At the PBE level, Pb6SSe5 (Cm) shows a conventional cell volume of 863.4 Å³ and a number of atoms in the cell of 24.

According to r2SCAN, Rh2PdZn3 (P4/mmm) has a volume of the unit cell (6 atoms) of 80.88 Å³.

At the LDA level, Zn3Hg2S4Se (R3m, rhombohedral) shows a unit cell volume (hexagonal axes) of 646.4 Å³ and a number of atoms in the cell of 30.

According to r2SCAN, Ni2Sr3O5 (Immm, orthorhombic) has a unit cell volume of 270.6 Å³ and a number of atoms in the cell of 20.

According to r2SCAN, Zr3TiC4 (Cmmm) has a unit cell volume of 198.1 Å³, a number of formula units Z of 2 and a volume per atom of 12.38 Å³.

According to MACE-MPA-0+D3(BJ) (machine-learned potential), GeSiO4 (Pmn21) has a cell volume V (12 atoms) of 104.8 Å³ and a volume per atom of 8.737 Å³.

According to MACE-MPA-0 (machine-learned potential), LiCs2SbCl6 (P4/mmm, tetragonal) has a unit cell volume (Z = 1) of 315.5 Å³ and a volume per atom of 31.55 Å³.

At the PBEsol level, Nb2CSi (R-3m, rhombohedral) shows a conventional cell volume (hexagonal axes) of 166.9 Å³ and a number of atoms in the cell of 12.